{"formula": "Na2TaNbO6", "sg": "R3, no. 146", "xc": "PBEsol", "unit cell volume (hexagonal axes) [Å³]": 360.5, "number of atoms in the cell": 30}
{"formula": "CsTlRuBr6", "sg": "F-43m, no. 216", "xc": "PBEsol", "unit cell volume (Z = 4) [Å³]": 1087}